Computed values

crystal; space group; system; functional; remark; result; experiment
V₂O₃(SeO₄)₂; No. 15; substitutional fluorine on the oxygen site, 8f (0.15, 0.12, 0.91); HSE06 hybrid DFT; -; "(+/0) CTL above the VBM 1.85 eV; (+/0) CTL below the CBM 1.89 eV"; -
Tl2MnSnI6; R3; -; r²SCAN+U+rVV10; -; calculated band-gap energy 2.19 eV; -
CsF₃; No. 166; -; DFT (PBEsol); -; volume per atom 18.8 Å3/atom; -
Ta3W; Immm; -; r2SCAN meta-GGA; -; "5d orbital population per Ta atom (occupied states) 4.0; mean energy of the filled tantalum 5d states measured from the Fermi level -1.95 eV; 5d orbital population per W atom (occupied states) 5.0; mean energy of the filled tungsten 5d states measured from the Fermi level -2.00 eV"; -
CaMg2Ag3; P4/mmm; -; DFT (PBEsol); -; E_form -0.24 eV/atom; -
Mg₂Si; No. 225; -; revTPSS; -; "C33 119 GPa; C44 46.4 GPa; C66 46.4 GPa"; C44 = 46.4 GPa
RbGaF3; P-1; -; PET-MAD-S 1.6 (machine-learned potential); -; E_form -2.81 eV/atom; -
Mn₂ZrF₈·6H₂O; No. 15; -; r²SCAN+U+rVV10; -; "G 17.0 GPa; Young modulus 45.8 GPa; ν 0.34; ρ 2.93 g cm⁻³; bulk modulus B 48.8 GPa; A^U 0.36"; -
Ag₂PdF₈; No. 14; -; r2SCAN meta-GGA; -; "effective density of states in the valence band at 300 K 4.9e+20 cm^-3; energy separation to the next valence band of the same spin 0.00 eV; magnitude of the VBM offset between spin channels 0.09 eV"; -
HT-clinoenstatite MgSiO₃; -; non-spin-polarized; r²SCAN+U+rVV10; -; calculated lowest direct bandgap 5.61 eV; MgSiO3 (enstatite, Pbca): band gap = 8.8 eV (300 K, normal-incidence specular reflectance)
Ca3Pd9B2Bi; P-3m1; -; r2SCAN meta-GGA; -; "Ca 3d partial density of states at the Fermi level per eV per Ca atom 0.093; Pd 4d partial density of states at the Fermi level per eV per Pd atom 0.082; B 2p partial density of states at the Fermi level per eV per B atom 0.17; Bi 6s partial density of states at the Fermi level per eV per Bi atom 0.009; Bi 6p partial density of states at the Fermi level per eV per Bi atom 0.20"; -
HgGeSe; Pmn21; -; r²SCAN + SOC; The undoped crystal's own electrons and holes change the coefficient by 10 μV/K or more up to 10¹⁹ per cm³ at 600 K and up to 10²⁰ at 900 K, and the second set's often at heavier doping and lower temperature too. Those values, of which some even have their sign reversed, hang on the gap, and on giving electrons and holes the same relaxation time. r2SCAN usually makes a gap too narrow. HSE06 gives these bands a gap of 0.45 eV; "undoped a-axis Seebeck coefficient at 300 K -550 μV/K; undoped a-axis Seebeck coefficient at 600 K -327 μV/K; undoped a-axis Seebeck coefficient at 900 K -252 μV/K; thermopower S (undoped, b direction, 300 K) 34 μV/K; thermopower S (undoped, b direction, 600 K) 45 μV/K; thermopower S (undoped, b direction, 900 K) 35 μV/K"; -
MgZrTi2; P4mm; -; r2SCAN meta-GGA; -; "imaginary part of the dielectric constant due to interband transitions at 0.5 eV 65; imaginary part of the dielectric constant due to interband transitions at 0.75 eV 43; imaginary part of the dielectric constant due to interband transitions at 1 eV 44; imaginary part of the dielectric constant due to interband transitions at 1.25 eV 47; imaginary part of the dielectric constant due to interband transitions at 1.5 eV 45; imaginary part of the dielectric constant due to interband transitions at 2 eV 25"; -
SrEuBr₄; No. 10; -; r²SCAN+rVV10; -; saturation magnetization 0.39 T; -
CaTiIrAl; No. 129; -1% equibiaxial strain in (110); SCAN+rVV10; doubtful: the average over energy may be far from the value at the Fermi level itself, and can even change the other way; density of states within about 0.2 eV of the Fermi energy 0.292 states/eV per atom; -
SrCuGa6; P4/mmm; -; r2SCAN meta-GGA; -; density of states within about 0.4 eV of the Fermi energy 0.237 states/eV per atom; -
Fe₄OF₇; No. 8; -; r²SCAN+U; -; "distance to the convex hull 33 meV per atom; ρ 4.31 g cm⁻³"; -
La₃PdAl₃Si₂; No. 189; -; r2SCAN meta-GGA; -; "G 34.6 GPa; Young modulus 90.3 GPa; ν 0.30; ρ 5.46 g cm⁻³; bulk modulus B 75.3 GPa; A^U 3.3"; -
ZnGa₂GeO₆; No. 164; -; HSE06+D3(BJ); doubtful: it includes the strain energy of another functional's geometry; E_form -1.71 eV/atom; -
Ga₇BN₈; No. 8; -; r2SCAN meta-GGA; -; "ω_max 835 cm⁻¹; maximum ωLO(Γ) 835 cm⁻¹; average phonon wavenumber 451 cm⁻¹; ΘD from the first moment of the phonon DOS 865 K; largest phonon band gap 79 cm⁻¹; zero-point energy correction 83.8 meV per atom"; -
BN; P-6m2; -; r2SCAN meta-GGA; -; magnetization M 0.00 Bohr magnetons per atom; -
Li₂Tl₂SiS₆; No. 9; -; r²SCAN+SOC; -; hole eff. mass (directional harmonic avg.) 1.130 m_0; -
Sc₄SiN₂S; No. 187; -; r2SCAN meta-GGA; -; "unscreened plasma frequency 3.40 eV; root mean square (RMS) electron velocity on the Fermi surface 4.81 ×10⁵ m/s; ρλ 20.9 ×10⁻¹⁶ Ω m²; ωp,min 0.85 eV; largest intraband plasma frequency 4.12 eV; electrical resistivity times electron mean free path (ρ·λ) for transport along the best axis 14.3 ×10⁻¹⁶ Ω m²"; -
LaSeF; No. 194; +1% equibiaxial strain in (0001); DFT (PBEsol); -; static k value 19.6; -